Simulation summary

Formula	Space group	Functional	Calculated band gap [eV]
monoclinic BaSnP2S6	No. 4	DFT-HSE06	3.4
rhombohedral ordered Rb0.5K0.5Na2As	No. 166	DFT-HSE06	1.2
rhombohedral RbRu(CO3)2	No. 148	r²SCANh	1.9
rhombohedral AlH3AsO3(OH)3	No. 146	r²SCAN+rVV10	4.1